First-principles data

| Crystal | Space group | System | Method | Longest N–X distance (X = first-shell neighbor) [Å] | (100) out-of-plane strain [%] |
|---|---|---|---|---|---|
| Hf2TiCrN4 | P2/m | under biaxial strain of +1.5% in the (100) plane | DFT (PBE) | 2.244 | -1.111 |